| Crystal | Space group | Functional | ΔEf [eV per atom] |
|---|---|---|---|
| Ge₂HfN₄ | No. 160 | PBEsol | -0.48 |
| Sc₃PdGa₃Ge₂ | No. 189 | SevenNet-0 (machine-learned potential) | -0.77 |